Computed values

1. Ga4ZnCa5 [P4/mmm]: r2SCAN width of hyperbolic range 0.00 eV, mean interband ε2 from 800 to 2500 nm 21
2. Ni2La5As [I4/mcm]: r2SCAN width of hyperbolic range 0.00 eV, mean interband ε2 from 800 to 2500 nm 48
3. IrRuV6 [Amm2]: r2SCAN width of hyperbolic range 0.00 eV, mean interband ε2 from 800 to 2500 nm 61
4. Ni6CuZn [P-6m2]: r2SCAN width of hyperbolic range 0.00 eV, mean interband ε2 from 800 to 2500 nm 48